Computed values

ScIr5Al4 (space group P4/mmm) by r2SCAN -> reflectivity for light of wavelength 450 nm 40 %, reflectivity for light of wavelength 550 nm 42 %, reflectivity for light of wavelength 633 nm 47 %, reflectivity for light of wavelength 650 nm 49 %
K6H2Cl3F (space group No. 12) by r²SCAN+rVV10 shifted to the HSE06 gap -> refractive index n (λ → ∞) 1.54, optical permittivity ε_opt 2.39, index of refraction at 589 nm 1.57, long-wavelength birefringence 0.007, birefringence (λ = 589 nm) 0.006, reciprocal dispersive power 36